Calculated properties

r2SCAN+rVV10 run on AgCs5As2 in R-3m, #166 finished: energy above the hull (EAH) = 0.0 meV/atom, cohesive energy = 2.14 eV per atom, ρ = 4.89 g/cm3
DFT-r2SCAN run on CoPtZn2 in P4/mmm, neutral Zn-on-Co antisite, 32-atom cell finished: mean radial displacement of the defect's first coordination shell (positive outward) = 0.025 Å, maximum change in position of a host atom = 0.052 Å
MS0 run on CdTl2CaF6 in P4/mmm, #123, under 3 GPa finished: volume per atom = 17.0 A^3/atom
DFT (LDA) run on PtCoIr2 in P4mm, #99, ↑↑↓↓ finished: density of states within about 0.4 eV of the Fermi energy = 1.268 states/eV per atom, largest atomic spin magnetic moment = 1.008 Bohr magnetons
DFT-r2SCAN run on barium gallate (BaGa2O4) in Cc, #9, T = 600 K finished: a-axis κ_ph within one 100 nm crystallite = 1.2 W/(m·K), b-axis κ_ph within one 100 nm crystallite = 0.92 W/(m·K), lattice thermal conductivity along the c axis within a single 100 nm grain = 1.4 W/(m·K)
DFT-HSE06 run on LiCuCO3 in P21/c, Mg on Cu's site finished: (+1/−1) transition level above the valence band = 2.14 eV, (+1/−1) transition level below the conduction band = 1.42 eV
DFT-r2SCAN run on RhLuGe in Pnma, #62 finished: incompressibility = 138 GPa
r2SCAN shifted to the HSE06 gap run on Rb2ThB2O6 in R-3m, #166 finished: n_o(589 nm) = 1.73, refractive index along the c axis at 589 nm = 1.66
DFT-HSE06 run on Ca2SrBaSb2O in I4mm, #107 finished: volume per atom = 29.2 A^3/atom
PBEsol with spin–orbit coupling run on Zn2IrNi in P4/mmm, #123 finished: relative increase in electrical resistivity with temperature at 300 K = 0.35 % per K, resistivity ρ at T = 77 K = 1.1 μΩ-cm, lowest 8 nm nanowire resistivity among the three axes at 300 K = 19 μΩ-cm, current-weighted carrier mean free path ℓ (300 K) = 23 nm, Drude scattering time τ at 300 K = 31 fs, κ_e (Wiedemann–Franz, 300 K) = 120 W/(m·K)
r2SCAN+rVV10 run on Pu3CeBr8 in C2/m, #12 finished: occupied Pu 5f band center relative to the Fermi level = -0.82 eV, occupation n_4p per Br atom = 5.2, occupied Br 4p band center relative to the Fermi level = -5.09 eV
r2SCAN+U run on VMgSiO5 in P1, #1 finished: ΔE_f = -2.85 eV per atom
DFT-HSE06 run on GaInO3 II finished: calculated energy gap = 3.28 eV [observed: GaInO3 (β-Ga2O3 type, C2/m): band gap = 3.3 eV (approximate)]
DFT-r2SCAN run on Cu4Sc3Ge4 in Immm, #71 finished: incompressibility = 118 GPa
DFT-r2SCAN run on In2Sr5Se6 in R-3m, #166 finished: magnetization M = 0.00 μB per atom
MACE-MPA-0 (machine-learned potential) run on In3MgBa2 in Cm, #8, under 1.5 GPa finished: lowest optical-branch frequency at the BZ center (negative for an imaginary mode) = 57.13 cm-1